Q: What does r2SCAN give for orthorhombic Ni3Sr in Cmcm?
A: The conventional cell volume (16 atoms) is 288.6 Å³.

Task: estimate the HSE06 result for orthorhombic As2NaNiRb in Cmcm.
Answer: cell volume V (Z = 4) 489.6 Å³

Task: estimate the MACE-MPA-0+D3(BJ) (machine-learned potential) result for tetragonal AsB3P2 in I-4m2.
Answer: unit-cell volume (12 atoms) 144.3 Å³

Task: estimate the PET-OMat-S (machine-learned potential) result for 2H delafossite AlAuO2.
Answer: unit cell volume 91.50 Å³ and number of atoms in the cell 8

Task: estimate the MACE-MPA-0 (machine-learned potential) result for orthorhombic AgGaO4Zn2 in Fmm2.
Answer: unit cell volume (32 atoms) 422.6 Å³

Q: What does GFN1-xTB (tight binding) give for trigonal GeSi11 in P31m?
A: The unit cell volume (Z = 1) is 266.6 Å³ and the volume per atom is 22.22 Å³.

Q: What does PBEsol give for perovskite-type BInSc3?
A: The conventional cell volume (Z = 1) is 99.77 Å³ and the volume per atom is 19.95 Å³.

Task: estimate the r2SCAN+U result for Ni6PtO8 in Fm-3m.
Answer: unit cell volume 597.0 Å³ and number of atoms in the cell 60

Task: estimate the TM result for tetragonal aluminum niobate (AlNbO4) in I41md.
Answer: cell volume V 248.2 Å³ and number of atoms in the cell 24

Q: What does PBEsol give for monoclinic Ge2Mg2Si in Cm?
A: The cell volume V is 416.6 Å³ and the number of atoms in the cell is 20.

Q: What does r2SCAN give for tetragonal AuFe3Pd4 in P4/mmm?
A: The unit-cell volume (8 atoms) is 115.0 Å³.

Q: What does LAK give for tetragonal O6PbSnTi2 in P4mm?
A: The unit cell volume is 140.1 Å³ and the number of formula units Z is 1.

Task: estimate the r2SCAN+U result for monoclinic O8P2SnV in P21/m.
Answer: cell volume V (Z = 2) 288.2 Å³

Task: estimate the PBEsol result for MgSc2Ni in P4/mmm.
Answer: volume of the unit cell 76.47 Å³ and number of atoms in the cell 4

Task: estimate the HSE06 result for orthorhombic ordered MgSb0.5As1.5 in Cmc21.
Answer: conventional cell volume 660.4 Å³ and number of atoms in the cell 24

Q: What does r2SCAN+D4 give for alpha-titanium nitride bromide?
A: The cell volume (6 atoms) is 110.7 Å³ and the volume per atom is 18.45 Å³.